DFT results

According to MACE-MPA-0 (machine-learned potential), Ba2SbTaO6 (P4/mmm) has a unit-cell volume (10 atoms) of 156.3 Å³.

According to LDA, α-PbO2-type GeO2 (Pbcn) has a unit-cell volume (Z = 4) of 108.7 Å³.

According to TM, MoPt3 (Pm-3m) has a unit-cell volume (4 atoms) of 60.73 Å³.

According to r2SCAN+D4, Cu2ZrCl6 (P-3) has a unit-cell volume of 206.9 Å³ and a number of formula units Z of 1.

According to PBEsol, Ta2Mn2IrRh3 (Fmmm) has a unit-cell volume (Z = 4) of 446.5 Å³.

According to MACE-MPA-0 (machine-learned potential), SrCaSn2O6 (Fm-3m) has a unit-cell volume of 546.7 Å³ and a number of formula units Z of 4.

According to r2SCAN, BaSc2Rh4 (P4/mmm) has a unit-cell volume (Z = 1) of 144.7 Å³ and a volume per atom of 20.67 Å³.

According to PBEsol+D3, TlSnBi (I4mm) (remark: doubtful: it relaxed to a cell whose proportions differ from the given one's by over 8%) has a unit-cell volume of 167.4 Å³ and a number of formula units Z of 2.

According to HSE06, BeCd2SSe2 (Imm2) has a unit-cell volume of 280.4 Å³, a number of atoms in the cell of 12 and a volume per atom of 23.37 Å³.

At the r2SCAN+rVV10 level, BaGa2BiAs (P21/m) shows a unit-cell volume (10 atoms) of 290.8 Å³.

At the r2SCAN level, ThCr2Si2-type PrNi2As2 (I4/mmm) shows a unit-cell volume of 168.7 Å³ and a number of atoms in the cell of 10.

According to SevenNet-0 (machine-learned potential), NiPt5GeSi5 (Pm) has a unit-cell volume of 176.7 Å³ and a number of atoms in the cell of 12.

According to r2SCAN, Cu5AuIn2 (I4/mmm) has a unit-cell volume (16 atoms) of 234.6 Å³.

At the HSE06 level, PtPdPb4 (P4/mmm) shows a unit-cell volume (Z = 1) of 153.2 Å³ and a volume per atom of 25.53 Å³.

At the PET-OMAD-S (machine-learned potential) level, nickel monoboride (Pnma) shows a unit-cell volume of 62.84 Å³, a number of atoms in the cell of 8 and a volume per atom of 7.856 Å³.

At the r2SCAN+U level, NiAs-type manganese(II) oxide (P63/mmc) shows a unit-cell volume (Z = 2) of 44.08 Å³.

According to PET-OMAD-S (machine-learned potential), In4GaTe4Se (Imm2) has a unit-cell volume of 545.1 Å³, a number of formula units Z of 2 and a volume per atom of 27.26 Å³.

At the rev-vdW-DF2 level, Ca2InSbSe4 (Cmmm) shows a unit-cell volume (16 atoms) of 425.3 Å³.

At the PET-OMAD-S (machine-learned potential) level, CuYIn (P63/mmc) shows a unit-cell volume of 124.5 Å³ and a number of formula units Z of 2.

At the PBE level, AsGa4AlN6 (P3m1) shows a unit-cell volume of 147.0 Å³, a number of formula units Z of 1 and a volume per atom of 12.25 Å³.

According to AM05, In4GaScN6 (P3) has a unit-cell volume of 177.4 Å³ and a number of formula units Z of 1.

According to r2SCAN, AcNiZn (P-6m2) has a unit-cell volume (3 atoms) of 68.01 Å³.

At the mBEEF level, YPd (Pm-3m) shows a unit-cell volume of 43.05 Å³ and a number of formula units Z of 1.

According to r2SCAN, ReGaGe (P4/nmm) has a unit-cell volume of 86.64 Å³ and a number of atoms in the cell of 6.